Calculated properties

Q: What does r2SCAN+rVV10, harmonic give for CsCuO (space group Cmcm)?
A: The maximum phonon energy ħω_max (r²SCAN) is 657 1/cm, the r²SCAN minimum phonon frequency (negative if imaginary, otherwise set to 0) is 0 1/cm, the frequency of the lowest-lying optic mode at the Brillouin-zone centre from r2SCAN with van der Waals interactions (negative when imaginary) is 45 1/cm, the r2SCAN harmonic phonon heat capacity at 298 K is 65.7 J/(mol K), the centroid of the Cs-projected phonon DOS calculated with r2SCAN is 59 1/cm and the r2SCAN+vdW rms vibrational amplitude of Cs per Cartesian direction at 298 K is 0.185 Å.